Calculated properties

With DFT (r2SCAN), we obtain for In3Ag2PtY3 (P-62m) a reflectance (450 nm) of 47 %, a reflectance (550 nm) of 48 %, a reflectance (633 nm) of 54 % and a reflectance (650 nm) of 55 %.

With DFT (r2SCAN), we obtain for Sc2La2As2O (I4/mmm) a reflectance (450 nm) of 30 %, a reflectance (550 nm) of 21 %, a reflectance (633 nm) of 42 % and a reflectance (650 nm) of 46 %.

With DFT (r2SCAN), we obtain for Pd5Mg (C2/m) a reflectance (450 nm) of 58 %, a reflectance (550 nm) of 61 %, a reflectance (633 nm) of 65 % and a reflectance (650 nm) of 65 %.

Calculations on Ni5ZrSi2 (Immm) with DFT (r2SCAN) yield a reflectance (450 nm) of 46 %, a reflectance (550 nm) of 59 %, a reflectance (633 nm) of 61 % and a reflectance (650 nm) of 61 %.

With r2SCAN+rVV10, we obtain for K8CaTe6 (I-42m) a reflectance (450 nm) of 14 %, a reflectance (550 nm) of 10 %, a reflectance (633 nm) of 11 % and a reflectance (650 nm) of 15 %.

Calculations on Tl4TeSe5 (I4/m) with r2SCAN+rVV10 yield a reflectance (450 nm) of 58 %, a reflectance (550 nm) of 67 %, a reflectance (633 nm) of 67 % and a reflectance (650 nm) of 66 %.

With DFT (r2SCAN), we obtain for RuMn4V5 (P4/mmm) a reflectance (450 nm) of 50 %, a reflectance (550 nm) of 50 %, a reflectance (633 nm) of 53 % and a reflectance (650 nm) of 53 %.

Calculations on La4CSb2 (I4/mmm) with r2SCAN+rVV10 yield a reflectance (450 nm) of 36 %, a reflectance (550 nm) of 37 %, a reflectance (633 nm) of 34 % and a reflectance (650 nm) of 33 %.

Calculations on GaMnMoC (P63mc) with DFT (r2SCAN) yield a reflectance (450 nm) of 48 %, a reflectance (550 nm) of 51 %, a reflectance (633 nm) of 52 % and a reflectance (650 nm) of 52 %.

With r2SCAN+U, we obtain for RuCuSr2O6 (I4/m) a reflectance (450 nm) of 29 %, a reflectance (550 nm) of 30 %, a reflectance (633 nm) of 28 % and a reflectance (650 nm) of 28 %.

With DFT (r2SCAN), we obtain for AuPtCa4 (P4/mmm) a reflectance (450 nm) of 64 %, a reflectance (550 nm) of 77 %, a reflectance (633 nm) of 68 % and a reflectance (650 nm) of 67 %.

With DFT (r2SCAN), we obtain for RhNbB3 (Cmcm) a reflectance (450 nm) of 52 %, a reflectance (550 nm) of 56 %, a reflectance (633 nm) of 55 % and a reflectance (650 nm) of 55 %.

Calculations on Ga3Co2 (P-3m1) with DFT (r2SCAN) yield a reflectance (450 nm) of 39 %, a reflectance (550 nm) of 38 %, a reflectance (633 nm) of 41 % and a reflectance (650 nm) of 43 %.

Calculations on CaYMgZn (F-43m) with DFT (r2SCAN) yield a reflectance (450 nm) of 49 %, a reflectance (550 nm) of 48 %, a reflectance (633 nm) of 47 % and a reflectance (650 nm) of 48 %.

Calculations on TaZr3Y3N8 (R-3m) with DFT (r2SCAN) yield a reflectance (450 nm) of 23 %, a reflectance (550 nm) of 12 %, a reflectance (633 nm) of 6 % and a reflectance (650 nm) of 5 %.

Calculations on Ba2Pd4CuGa3 (P-4m2) with DFT (r2SCAN) yield a reflectance (450 nm) of 44 %, a reflectance (550 nm) of 56 %, a reflectance (633 nm) of 60 % and a reflectance (650 nm) of 60 %.

With DFT (r2SCAN), we obtain for Ca2La2Co (P4/mmm) a reflectance (450 nm) of 53 %, a reflectance (550 nm) of 56 %, a reflectance (633 nm) of 56 % and a reflectance (650 nm) of 57 %.

Calculations on AuPt5Mg2 (Pbam) with DFT (r2SCAN) yield a reflectance (450 nm) of 64 %, a reflectance (550 nm) of 69 %, a reflectance (633 nm) of 63 % and a reflectance (650 nm) of 62 %.

Calculations on Pd6ZnAl (Cmmm) with DFT (r2SCAN) yield a reflectance (450 nm) of 58 %, a reflectance (550 nm) of 60 %, a reflectance (633 nm) of 57 % and a reflectance (650 nm) of 57 %.

Calculations on MgZn2-type Ru2Zr with DFT (r2SCAN) yield a reflectance (450 nm) of 62 %, a reflectance (550 nm) of 66 %, a reflectance (633 nm) of 68 % and a reflectance (650 nm) of 68 %.

With DFT (r2SCAN), we obtain for CuNi4Ca2Ge3 (P-4m2) a reflectance (450 nm) of 53 %, a reflectance (550 nm) of 56 %, a reflectance (633 nm) of 61 % and a reflectance (650 nm) of 62 %.

With DFT (r2SCAN), we obtain for CaGeSi (C2/m) a reflectance (450 nm) of 50 %, a reflectance (550 nm) of 45 %, a reflectance (633 nm) of 42 % and a reflectance (650 nm) of 42 %.

Calculations on Mn2BaC2 (I4/mmm) with DFT (r2SCAN) yield a reflectance (450 nm) of 36 %, a reflectance (550 nm) of 40 %, a reflectance (633 nm) of 43 % and a reflectance (650 nm) of 45 %.

Calculations on Bi2ZrSr (R-3m) with r2SCAN+rVV10 yield a reflectance (450 nm) of 40 %, a reflectance (550 nm) of 34 %, a reflectance (633 nm) of 33 % and a reflectance (650 nm) of 34 %.

Calculations on Heusler GaTiFe2 with DFT (r2SCAN) yield a reflectance (450 nm) of 45 %, a reflectance (550 nm) of 52 %, a reflectance (633 nm) of 57 % and a reflectance (650 nm) of 57 %.

With DFT (r2SCAN), we obtain for Pd2IrSb6 (P-31m) a reflectance (450 nm) of 62 %, a reflectance (550 nm) of 62 %, a reflectance (633 nm) of 60 % and a reflectance (650 nm) of 59 %.

Calculations on PdZrGe (Pnma) with DFT (r2SCAN) yield a reflectance (450 nm) of 48 %, a reflectance (550 nm) of 49 %, a reflectance (633 nm) of 54 % and a reflectance (650 nm) of 54 %.

With DFT (r2SCAN), we obtain for CuMg3Y4 (P4/mmm) a reflectance (450 nm) of 49 %, a reflectance (550 nm) of 51 %, a reflectance (633 nm) of 53 % and a reflectance (650 nm) of 53 %.

With DFT (r2SCAN), we obtain for Pt4PdRh3 (I4/mmm) a reflectance (450 nm) of 73 %, a reflectance (550 nm) of 76 %, a reflectance (633 nm) of 77 % and a reflectance (650 nm) of 78 %.

With DFT (r2SCAN), we obtain for Zn8PdNi2 (Cmmm) a reflectance (450 nm) of 50 %, a reflectance (550 nm) of 52 %, a reflectance (633 nm) of 66 % and a reflectance (650 nm) of 68 %.

Calculations on Ga5Rh4Ru (P4/mmm) with DFT (r2SCAN) yield a reflectance (450 nm) of 45 %, a reflectance (550 nm) of 46 %, a reflectance (633 nm) of 47 % and a reflectance (650 nm) of 47 %.

With DFT (r2SCAN), we obtain for Mo3W2Sc (P4/mmm) a reflectance (450 nm) of 57 %, a reflectance (550 nm) of 61 %, a reflectance (633 nm) of 63 % and a reflectance (650 nm) of 63 %.